Simulation summary

cubic Rh$_{2}$ZnGe [No. 225] was studied in optB88-vdW, where its DOS within ~0.2 eV of E$_{F}$ equals 0.465 states/eV per atom and its average electron speed at the Fermi level equals 4.119 10⁵ m/s.

Within r²SCAN, orthorhombic Hf$_{3}$IrC [No. 63] is found to have an imaginary part of the interband dielectric function at 3 eV of 12 and an imaginary part of the interband dielectric function at 5 eV of 10.